Computed values

## Rh2(SO4)3 [R-3], at 300 K
r²SCAN results
isochoric heat capacity: 2.09 MJ/(m³ K)

## SrO3 [Aea2], evaluated at temperature T = 300 K
r²SCAN results
isochoric heat capacity: 2.30 MJ/(m³ K)

## CrVMoO7 [P-1], at 300 K
r2SCAN+U results
isochoric heat capacity: 2.13 MJ/(m³ K)

## KBe2B3O7 [C2/c], evaluated at temperature T = 600 K
r²SCAN results
isochoric heat capacity: 3.12 MJ/(m³ K)

## lithium carbodiimide [I4/mmm], evaluated at temperature T = 300 K
r²SCAN results
isochoric heat capacity: 2.30 MJ/(m³ K)

## CaFeTi(PO4)3 [R3c], evaluated at temperature T = 300 K
r2SCAN+U results
isochoric heat capacity: 2.13 MJ/(m³ K)